BaGaSi (space group P-6m2)
functional: PET-OMat-S (machine-learned potential)
conventional cell volume: 81.99 Å³
number of atoms in the cell: 3

NiCoSnO5 (space group P-1)
functional: r2SCAN+U+rVV10
cell volume (32 atoms): 320.3 Å³